Simulation summary

| formula | space group | functional | result |
|---|---|---|---|
| TaNbAsP | #44 | PET-OMat-S (machine-learned potential) | cell volume V 135.3 Å³; number of atoms in the cell 8 |
| β-Cu2P2O7 | C2/m | PBE | unit cell volume 258.7 Å³; number of atoms in the cell 22 |
| Co2P | Pnma | LDA | unit cell volume 119.9 Å³; number of atoms in the cell 12; volume per atom 9.993 Å³ |
| LiAsTeO6 | #163 | r2SCAN | volume of the unit cell (Z = 2) 200.7 Å³ |
| Cd4Se3Te | #8 | LDA | cell volume (16 atoms) 459.5 Å³ |
| TiZnAl6 | #123 | r2SCAN | unit cell volume (8 atoms) 126.4 Å³ |
| HfNbTa2Ge2 | #63 | HSE06 | unit-cell volume 424.7 Å³; number of formula units Z 4 |
| LiAuO2 | #71 | r2SCAN+rVV10 | cell volume (Z = 2) 99.36 Å³ |
| Ni3Al4 | #12 | PET-OMAD-S (machine-learned potential) | unit cell volume 197.9 Å³; number of atoms in the cell 14 |
| Mg2Y2Cu2As3P | Cm | r2SCAN+D3(BJ)-ATM | unit-cell volume 396.5 Å³; number of formula units Z 2 |
| CuMnO2 | #12 | optB86b-vdW | unit cell volume (Z = 2) 91.36 Å³ |
| CeMn2B6 | #71 | PBE | volume of the unit cell (18 atoms) 164.0 Å³ |
| YGa3 | #194 | r2SCAN+rVV10 | volume of the conventional unit cell (Z = 2) 151.5 Å³; volume per atom 18.94 Å³ |
| tellurium (Te) | #51 | r2SCAN | cell volume 131.1 Å³; number of atoms in the cell 4 |
| ZrCu3S4 | #215 | PBEsol | unit cell volume (8 atoms) 163.4 Å³ |
| NiIr2O5 | #63 | r2SCAN+U | cell volume V 380.5 Å³; number of atoms in the cell 32; volume per atom 11.89 Å³ |
| CsTi6Ge4Si2Te6 | Fmmm | r2SCAN | unit-cell volume (Z = 4) 2004 Å³; volume per atom 26.37 Å³ |
| Ru4Ni | #71 | PBEsol | conventional cell volume (10 atoms) 128.3 Å³ |
| T′-phase lanthanum copper oxide | - | PET-MAD-S 1.6 (machine-learned potential) | volume of the conventional unit cell (Z = 2) 198.9 Å³ |
| MgMn2Si4O12 | #5 | r2SCAN+U | unit cell volume 413.4 Å³; number of formula units Z 2 |
| dipotassium tetraiodozincate (K2ZnI4) | #11 | r2SCAN+rVV10 | unit cell volume (14 atoms) 558.5 Å³ |
| rhombohedral lanthanum gallium oxide | - | PBE | cell volume (hexagonal axes) 367.4 Å³; number of atoms in the cell 30 |
| Pt6AgZn10 | #162 | r2SCAN | unit cell volume (17 atoms) 252.1 Å³ |
| Nb2Mo3 | #139 | PET-MAD-S 1.6 (machine-learned potential) | unit cell volume 166.4 Å³; number of atoms in the cell 10 |
| FeTeS | #31 | r2SCAN | cell volume (Z = 2) 103.6 Å³ |
| RhPdZnAl | P4mm | HSE06 | cell volume V 54.59 Å³; number of atoms in the cell 4 |
| SnGe3O8 | #71 | PET-OMAD-S (machine-learned potential) | cell volume 242.8 Å³; number of formula units Z 2 |
| ScInTe2 | P-3m1 | WC | cell volume 120.7 Å³; number of atoms in the cell 4 |
| TiV2Se6 | #12 | rVV10 | volume of the unit cell 394.8 Å³; number of formula units Z 2 |
| ZrGeO4 | I41/amd | r2SCAN | conventional cell volume 283.7 Å³; number of formula units Z 4 |
| Rb3MgCl5 | #140 | r2SCAN+rVV10 | unit cell volume (36 atoms) 1076 Å³; volume per atom 29.90 Å³ |
| BaGaCuS3 | #63 | PET-MAD-S 1.6 (machine-learned potential) | unit cell volume 493.2 Å³; number of formula units Z 4 |